DFT (PBEsol) predicts that the MoHfTi₂C₄(0 1 0) surface in #12 (6.2 Å slab) has a density of states N(E) averaged over approximately EF ± 0.2 eV of 0.377 states/eV per atom.
DFT (PBEsol) gives Co₄MoTi₅ in #123 (biaxially strained by +1.5% in the (110) plane, cell otherwise fixed) a density of states N(E) averaged over approximately EF ± 0.2 eV of 1.053 states/eV per atom, an E(ε) − E(0) of 7.692 meV atom⁻¹ and a mean in-plane stress (negative in compression) of 5.897 GPa.
BLYP predicts that GaCu₃Ti₂ in #65 has a density of states N(E) averaged over approximately EF ± 0.2 eV of 1.028 states/eV per atom, a spin polarisation of the electronic states near the Fermi level of 15.31 % and a largest atomic spin magnetic moment of 0.710 Bohr magnetons.
DFT-LDA gives SnTiN₂H₂ in #99 a density of states N(E) averaged over approximately EF ± 0.2 eV of 0.277 states/eV per atom.
mBEEF predicts that Cr3Si-type PtMo₃ (at 5 gigapascals) has a density of states N(E) averaged over approximately EF ± 0.2 eV of 0.974 states/eV per atom.
rVV10 predicts that Mo₂SSeTe₂ in #6 (with the lattice vectors of Ti₂SSeTe₂) has a density of states N(E) averaged over approximately EF ± 0.2 eV of 0.488 states/eV per atom.
HSE06 hybrid DFT gives Zn₂AuTi₃ in #99 a density of states N(E) averaged over approximately EF ± 0.2 eV of 0.332 states/eV per atom.
DFT-LDA predicts that GaMgPt₂ in #123 has a density of states N(E) averaged over approximately EF ± 0.2 eV of 0.259 states/eV per atom.